Computed values

Crystal & Space group & System & Functional & Remark & Result & measured \\
\hline
vacancy-ordered double perovskite ZrCs$_2$I$_6$ & - & under biaxial strain of +1.6% in the (001) plane, other dimensions fixed & PBEsol & without LO-TO splitting & ω$_{max}$(Γ) 181 1/cm & - \\
rhombohedral AlLaO$_3$ & R-3c, rhombohedral & - & LDA & - & static dielectric constant κ 25.2 & static permittivity 24 (rhombohedral perovskite, approximate value) \\
NbZrC$_2$ & P4/mmm, tetragonal & - & r2SCAN & - & DOS within ~0.4 eV of E$_F$ 0.282 states/eV per atom & - \\
SnMnO$_4$ & P2$_1$/c, monoclinic & - & r2SCAN+U & - & net spin moment 0.00 μ_B/atom & - \\
KSi4(SeH)3Se7 & R3 & - & r2SCAN+rVV10 & - & B$_0$ 11 GPa & - \\
GaBP$_2$ & P-4m2, tetragonal & - & LDA & doubtful: the gap is so narrow that the bands may be inverted & electron effective mass 0.32 mₑ & - \\
TiHfCa$_2$O$_6$ & R3, rhombohedral & - & r2SCAN & - & ΔE$_f$ -3.52 eV/atom & - \\
CdMgCaBr$_6$ & P312, trigonal & - & r2SCAN+rVV10 & - & theoretical density 4.14 g/cm³; ΔE vs. competing phases 13 meV per atom; atomisation energy per atom 3.26 eV/atom & - \\
Rb$_2$Po$_2$O$_5$ & I-4m2, tetragonal & - & r2SCAN+rVV10 & - & atomic volume 20.0 Å3/atom & - \\
FeReN2 & P63/mmc & - & r2SCAN & - & theoretical density 11.33 g/cm³; atomisation energy per atom 5.30 eV/atom; density of states at the Fermi level 0.433 per eV per atom & - \\
ZnBe$_2$As$_2$ & P-3m1, trigonal & - & r2SCAN & - & calculated band gap 0.00 eV & - \\
tetradymite (Bi$_2$Te$_2$S) & R-3m, rhombohedral & - & r2SCAN+D4 & - & theoretical density 7.26 g/cm³ & density 7.3 g/cm³ (tetradymite, natural mineral) \\